First-principles data

1. K4ZnAs2 [R-3m, no. 166], -1% isotropic strain within the (0001) plane: DFT-PBEsol computed smallest direct gap 0.845 eV
2. magnesium aluminate spinel [Fd-3m, no. 227], uniaxial strain ∥ [001]: -3%: HSE06@PBE computed smallest direct gap 7.136 eV